We ran r2SCAN+rVV10 with HSE06 band edges on substitutional Li on the Mg site (LiMg) in struvite (NH4MgPO4·6H2O) (remark: further charges may be stable) and found that its zero-phonon line energy E_ZPL for capture of an electron by the defect with charge 0 is 4.43 eV, its relaxation energy for electron capture in charge state 0 is 2.42 eV, its average vibrational quantum for electron capture by a centre of charge 0 is 151 meV, its lower bound to the Huang-Rhys S factor for electron capture at a centre in charge state 0 is 16.0, its classical barrier for nonradiative electron capture in the 0 charge state is 0.41 eV and its peak photon energy emitted if electron capture by the 0 charge state is radiative is 2.00 eV.
When a vacant In site (VIn) in In2Te3 (indium sesquitelluride) (I4_1md, tetragonal) is calculated with r2SCAN+rVV10 with HSE06 band edges (remark: further charges may be stable), the zero-phonon line energy E_ZPL for capture of an electron by the defect with charge +1 is 1.18 eV, the relaxation energy for electron capture in charge state +1 is 0.84 eV, the average vibrational quantum for electron capture by a centre of charge +1 is 14 meV, the lower bound to the Huang-Rhys S factor for electron capture at a centre in charge state +1 is 58.0 and the classical barrier for nonradiative electron capture in the +1 charge state is 0.03 eV.